Within r2SCANh, TmFeO3 (space group Pnma) (remark: 4f levels left out) is found to have a theoretical direct band gap of 3.07 eV. The (110) surface of ZrIr2Zn (space group Fm-3m) (8.9 Å film) was studied in r2SCAN-L, where its average DOS within approximately ±0.2 eV of the Fermi level equals 0.450 states/eV per atom. Within r2SCAN meta-GGA, CuBa$_2$Ge$_2$O$_7$ (space group P-42$_1$m, No. 113) is found to have a net magnetization of 0.00 Bohr magnetons per atom. Co$_2$NaF$_5$ (space group Cmcm, No. 63) was studied in HSE06 hybrid DFT, where its maximum absolute local magnetic moment on Co (atomic-sphere integration) equals 2.63 Bohr magnetons. CsCeNb2O7 (space group P4/mmm) was studied in r2SCAN+U, where its nearest-neighbour bond length d(Nb–O) equals 1.77 Å, its nearest-neighbour bond length d(Ce–O) equals 2.67 Å and its nearest-neighbour bond length d(Cs–O) equals 3.21 Å. UY$_3$Li$_3$Se$_8$ (space group R-3m, No. 166) was studied in r2SCAN+rVV10, where its energy above the hull (EAH) equals 22 meV per atom, its cohesive energy per atom equals 4.89 eV atom⁻¹, its crystal density equals 5.21 g/cc and its SOC-corrected formation energy equals -1.853 eV atom⁻¹. the PdNa$_2$H$_4$ (100) surface (space group I4/mmm, No. 139) (slab thickness = 13.1 Å) was studied in mTASK, where its surface ionization potential equals 5.67 eV. PtSe (space group R-3m, No. 166) was studied in r2SCAN+rVV10, where its compression modulus equals 71 GPa. Within PET-OMat-S+D3(BJ) (machine-learned potential), ceria (CeO2) (space group Fm-3m) is found to have a Tr(κ$_L$)/3 at 300 K of 14.84 W/mK and a mean κ$_{lat}$ of the monoisotopic crystal at T = 300 K of 14.86 W/mK. When it is measured, the thermal conductivity is 11.5 W/(m K) (ceramic, 310.9 K, bulk density 6.20 g/cm3). Within PET-OMAD-S (machine-learned potential), LiAsSe2 (space group R3m) is found to have a lowest zone-centre optic mode frequency (negative when imaginary) of 67.54 1/cm. Ru substituting for Ti in gamma-TiAl (space group P4/mmm) (6.25% Ru) was studied in r2SCAN meta-GGA, where its average DOS within approximately ±0.4 eV of the Fermi level equals 0.783 states/eV per atom. Within r2SCAN+rVV10 shifted to the HSE06 gap, ScKTeSe (space group R3m, No. 160) is found to have a theoretical absorption onset energy minus bandgap of 0.74 eV, an absorption threshold for vertical transitions at α = 10 μm⁻¹ of 2.48 eV, a direct optical absorption coefficient α at λ = 589 nm of 0.00 per μm and an ideal solar cell efficiency for a 0.5 μm thick absorber with direct absorption only of 9.5 %. Within HSE06 hybrid DFT, interstitial H next to interstitial O in zinc-blende SiGe (space group F-43m) (an ordered alloy) is found to have a binding energy E$_b$ (energy released on pairing) for H$_{\mathrm{i}}$ (q = +1) + O$_{\mathrm{i}}$ (q = 0) → (H$_{\mathrm{i}}$-O$_{\mathrm{i}}$) (q = +1) of 0.59 eV and a binding energy E$_b$ (energy released on pairing) for H$_{\mathrm{i}}$ (q = -1) + O$_{\mathrm{i}}$ (q = 0) → (H$_{\mathrm{i}}$-O$_{\mathrm{i}}$) (q = -1) of 0.23 eV. BaSi2 (space group P6/mmm) (+1% uniaxial strain along [11-20]) was studied in HSE06 hybrid DFT, where its lowest zone-centre optic mode frequency (negative when imaginary) equals -116.8 1/cm. Mg2NbPd3 (space group P4/mmm) (+2% biaxial strain in the (100) plane) was studied in HSE06 hybrid DFT (remark: without LO-TO splitting), where its top zone-centre optical mode equals 273 1/cm. PdMoZrHf (space group P4mm, No. 99) was studied in r2SCAN meta-GGA, where its hafnium 5d density of states at the Fermi energy per eV per hafnium atom equals 0.49, its zirconium 4d density of states at the Fermi energy per eV per zirconium atom equals 0.50, its molybdenum 4d density of states at the Fermi energy per eV per molybdenum atom equals 1.01 and its palladium 4d density of states at the Fermi energy per eV per palladium atom equals 0.14.